K$_{3}$MnO$_{3}$ (#14) / r2SCAN / net spin moment 0.00 Bohr magnetons per atom
Ni2PtO4 (Cmmm) / r2SCAN+U / net spin moment 0.00 Bohr magnetons per atom
C$_{2}$Hf$_{3}$Sb (#194) / r2SCAN / net spin moment 0.00 Bohr magnetons per atom
Cl$_{2}$CrF$_{2}$K (#123) / PBEsol (remark: not the ground state) / net spin moment 0.50 Bohr magnetons per atom